Simulation summary

- marshite (copper monoiodide): r²SCAN cell volume V 218.5 Å³, number of atoms in the cell 8
- Zn2SSe in P-4m2: Stillinger-Weber (force field) cell volume V 85.91 Å³, number of formula units Z 1
- LiNb2Pd2 in I4/mmm: r²SCAN cell volume V (Z = 2) 153.5 Å³
- Zr3CsF13 in P-3m1: r2SCAN+rVV10 cell volume V (Z = 2) 518.2 Å³
- In2AlGaO6 in R3: MACE-MPA-0 (machine-learned potential) cell volume V (hexagonal axes) 329.8 Å³, number of atoms in the cell 30
- Ba2PdCuAl4 in Amm2: r²SCAN cell volume V 387.7 Å³, number of atoms in the cell 16, volume per atom 24.23 Å³
- Ta2Ti2SrBa2NaO12 in P-4m2: r²SCAN cell volume V (20 atoms) 254.6 Å³, volume per atom 12.73 Å³
- Li2BiNbO6 in R-3: PET-MAD-S 1.6 (machine-learned potential) cell volume V (hexagonal axes) 334.4 Å³, number of formula units Z 3